Calculated properties

AlNi2Cu5 (C2/m) by OFR2 -> D(E) averaged from about 0.2 eV below to about 0.2 eV above E_F 0.404 states/eV per atom
HfTiNbCu (P4mm), in the unit cell of HfTiNbAu by mBEEF -> D(E) averaged from about 0.2 eV below to about 0.2 eV above E_F 1.199 states/eV per atom, ⟨v_F⟩ 3.230 10⁵ m/s
La3CoGa3Ge2 (P-62m), (10-10) surface, film 6.2 angstroms in thickness by DFT-PBEsol -> D(E) averaged from about 0.2 eV below to about 0.2 eV above E_F 0.738 states/eV per atom, maximum local spin moment 0.000 μB
Ga3AsSb2 (P-3m1) by OFR2 -> D(E) averaged from about 0.2 eV below to about 0.2 eV above E_F 0.443 states/eV per atom